| crystal | space group | theory | result |
|---|---|---|---|
| tetragonal KAlF$_{4}$ | P4/mbm | r2SCAN+rVV10 | volume of the conventional unit cell (12 atoms) 152.9 Å³ |
| C15 SrPt$_{2}$ | - | DFT (LDA) | unit cell volume (Z = 8) 455.4 Å³; volume per atom 18.97 Å³ |
| cubic Cs$_{2}$LiLuI$_{6}$ | Fm-3m | DFT-r2SCAN | cell volume V (Z = 4) 1694 Å³ |
| tetragonal K$_{5}$InO$_{2}$S | P4/mmm | DFT-r2SCAN | volume of the conventional unit cell (Z = 1) 259.7 Å³ |
| Mg6ZnS7 | I-4m2 | DFT (LDA) | cell volume 600.6 Å³; number of atoms in the cell 28; volume per atom 21.45 Å³ |
| trigonal RbLiPbCl$_{6}$ | P312 | DFT-PBEsol | unit cell volume 273.3 Å³; number of formula units Z 1 |
| orthorhombic Mn$_{3}$HTe$_{2}$Br | P222$_{1}$ | r2SCAN+rVV10 | unit-cell volume 334.3 Å³; number of formula units Z 2 |
| orthorhombic B$_{2}$NAs | Pmm2 | rev-vdW-DF2 | conventional cell volume (8 atoms) 108.5 Å³ |